Within PBEsol, ZnNiSrSi2 (No. 119) is found to have a net magnetic moment of 0.00 μB/formula unit.
Within r²SCAN+U, Ce3TaO6Br3 (P63/m) is found to have a magnetic moment per formula unit of 2.00 μB.